Simulation summary

Q: What does r2SCAN+rVV10 give for a-C57H16Si27 (2.452 g/cc) (remark: a learned potential made the glass)?
A: The modulus of elasticity is 197.705 GPa, the bond length averaged over all bonds is 1.778 Å, the formation energy relative to the pure elements is 0.335 eV atom⁻¹ and the scalar pressure is 2.349 GPa.

Task: estimate the r2SCAN+rVV10 result for a-B37H25Si38 (2.259 g/cc) (remark: a learned potential made the glass).
Answer: modulus of elasticity 121.996 GPa, mean coordination number ⟨r⟩ 5.019, bond length averaged over all bonds 2.008 Å, formation energy relative to the pure elements 0.164 eV atom⁻¹ and scalar pressure 6.102 GPa